DFT results

Formula, Symmetry, Case, Method, Result
HfTa₄VC₆, No. 164, -, GGA-PBEsol, C33 563.8 GPa; C44 257.8 GPa; VRH Poisson's ratio 0.217; longitudinal acoustic velocity (polycrystalline average) 6.855 km s⁻¹; transverse sound velocity vt of the polycrystalline aggregate 4.119 km s⁻¹; θD from the mean sound velocity 613.9 K
GaNi₂Pt, No. 123, -, MACE-MPA-0 (machine-learned potential), min. optical phonon freq. at Γ (imag. as negative) 107.6 cm-1
Al₂In₄PSb₅, No. 156, -3% equibiaxial strain in (0001), HSE, energy relative to the unstrained structure 19.94 meV atom⁻¹; average in-plane stress (σxx + σyy)/2 (tensile > 0) -3.524 GPa
"GaP (110) (F4̄3m)/BiI₃ (011̄2) (R3̄) stack, lattice match 3", -, -, r2SCAN+rVV10, ideal work of separation (W_sep) 0.306 J m-2; minimum atom–atom distance between film and substrate 2.46 Å; interface dipole potential step ΔV 0.236 eV
Zn₃P₂S₈, No. 118, -, BLYP, enthalpy of formation -0.46 eV atom⁻¹
NbTa₂Si₂, No. 127, -, PET-OMAD-S (machine-learned potential), cell volume per atom 15.5 Å3/atom
MgV5O12, P1, -, r2SCAN+U shifted to the HSE06 gap, calculated absorption onset relative to the band gap 0.03 eV; direct absorption onset at α = 10 μm⁻¹ 2.36 eV; coefficient of direct absorption for 589 nm light 1.4 per μm; ideal solar conversion efficiency of a 0.5 micron thick PV cell without phonon-assisted absorption 20.1 %
InAg₂Ba₂, No. 12, -, r²SCAN, In 5p orbital occupancy per atom 2.8; occupied In 5p band center relative to the Fermi level -1.80 eV
body-centered tetragonal Sn, No. 139, -, "r2SCAN, from the optical spectrum", conduction-electron plasma energy 11.40 eV
anti-Ruddlesden-Popper Sr₄Sb₂O, -, -, r2SCAN+rVV10, cell volume per atom 30.2 Å3/atom
AuScSe₂, No. 166, -, r2SCANh, calculated bandgap 1.70 eV
PaCs₂Cl₆, No. 225, -, r2SCAN+rVV10, average second-order on-site IFC of Cs atoms 21 N/m; average second-order on-site IFC of Pa atoms 267 N/m; average second-order on-site IFC of Cl atoms 61 N/m